Calculated properties

According to PBEsol, ordered AgSe$_{0.25}$S$_{0.75}$ [No. 6] (remark: doubtful: the cell and its end members may not have kept one structure) has a ΔE$_{mix}$ vs. C2/m AgSe and C2/m AgS of 3.624 meV per atom.